Computed values

Within DFT-HSE06, TiGe3O8 (space group P3121) is found to have a net spin moment of 0.00 Bohr magnetons per atom.
Within DFT-r2SCAN, tetragonal Pt₂Be (space group P4/mmm) is found to have a net spin moment of 0.00 Bohr magnetons per atom.
Within DFT-r2SCAN, Ti3TaFe (space group C2/m) is found to have a net spin moment of 0.00 Bohr magnetons per atom.
Within DFT-r2SCAN, monoclinic Ca₂LuReO₆ (space group P2₁/c) is found to have a net spin moment of 0.00 Bohr magnetons per atom.
Within rev-vdW-DF2, monoclinic Pt₃(NH₃)₂(As₂)₃ (space group P2₁/c) is found to have a net spin moment of 0.00 Bohr magnetons per atom.
Within vdW-DF2, ZnCoTe2 (space group P-4m2) is found to have a net spin moment of 0.00 Bohr magnetons per atom.
hexagonal MnNb₃Se₈ (space group P6̄m2) was studied in r²SCAN+rVV10, where its net spin moment equals 0.22 Bohr magnetons per atom.
Within r²SCAN+D4, trigonal GaGe₂Si₁₅Te₂ (space group P3̄m1) is found to have a net spin moment of 0.00 Bohr magnetons per atom.